Computed values

Compound  Symmetry  Case  Theory  DFT-r2SCAN H2O adsorption energy [eV]  DFT-r2SCAN NH3 adsorption energy [eV]  E_ads(H2O) − E_ads(NH3) (r2SCAN) [eV]
Ni5Al6  Cmcm  slab: large  r2SCAN  -0.57  -0.90  0.33